DFT results

When hexagonal manganese diboride (#191) is calculated with BLYP (remark: not the ground state), the total magnetic moment per formula unit is 1.88 Bohr magnetons.

When RhNiAg2 (P4/mmm) is calculated with LDA (remark: doubtful: a missing or small moment may come from starting with too little spin, or none), the magnetic moment per formula unit is 0.00 μB.

We ran PBEsol+SOC on rhombohedral AgCoNi$_2$ (#166) (remark: another spin order may be lower) and found that its net moment per formula unit is 2.84 μB.

We ran LDA on rhombohedral CoPt$_3$ (#166) and found that its total magnetic moment per formula unit is 2.68 Bohr magnetons.

When Cu2GeTe3 (Imm2) is calculated with r2SCAN, the magnetic moment is 0.00 μB/formula unit.

When monoclinic AlInO$_4$Zn (#10) is calculated with r2SCAN, the total magnetic moment is 0.00 μB/formula unit.

When K2Ti4O9 (C2/m) is calculated with r2SCAN+rVV10, the total magnetic moment per formula unit is 0.00 Bohr magnetons.

We ran r2SCAN+rVV10 on orthorhombic B$_6$NaSi (#64) and found that its total spin moment is 0.00 μB/formula unit.

We ran WC on rhombohedral iron palladium (#166) and found that its magnetic moment is 3.28 μB/formula unit.

We ran r2SCAN on GdBiTe3 (R3m) (remark: the magnetic order is undecided) and found that its total spin moment is 7.0 μB per formula unit.

When ZrTiV2O8 (Cm) is calculated with PBE (remark: another spin order may be lower), the magnetic moment is 2.00 μB per formula unit.

When orthorhombic samarium dioxycarbonate (#63) is calculated with r2SCAN (remark: 4f moments left out), the total spin moment is 0.00 μB/formula unit.

When α-magnesium bismuthide (#164) is calculated with r2SCAN+rVV10, the magnetic moment is 0.00 μB per formula unit.

When orthorhombic MgN$_5$Ti$_4$ (#71) is calculated with r2SCAN, the magnetic moment per formula unit is 0.00 μB.

When hexagonal calcium peroxide (#187) is calculated with r2SCAN, the total magnetic moment per formula unit is 0.00 μB.

When orthorhombic AgHgIO (#51) is calculated with r2SCAN+rVV10, the total magnetic moment per formula unit is 0.00 Bohr magnetons.

We ran r2SCAN+rVV10 on monoclinic CdCl$_4$Tl$_2$ (#11) and found that its total spin moment is 0.00 μB per formula unit.

We ran HSE06 on 2H-silicon carbide (#186) and found that its magnetic moment is 0.00 μB per formula unit.

When monoclinic MnO$_6$Ti$_2$ (#12) is calculated with r2SCAN+U, the total magnetic moment per formula unit is 0.00 μB.

When L21 Au$_2$InTm is calculated with PBEsol (remark: other calculations of this phase find no net moment), the total spin moment is 1.38 μB/formula unit.

When hexagonal AlDyNi (#189) is calculated with r2SCAN (remark: 4f moments left out), the magnetic moment is 0.00 μB/formula unit.

When MnGeO3 (R3c) is calculated with LDA, the total spin moment per formula unit is 0.00 μB.

When hexagonal CuGdPb (#194) is calculated with LDA (VWN) (remark: other calculations of this phase find no net moment), the total magnetic moment is 7.05 μB per formula unit.

We ran PBE on Zr6VSiC2 (Fm-3m) and found that its magnetic moment is 2.79 μB/formula unit.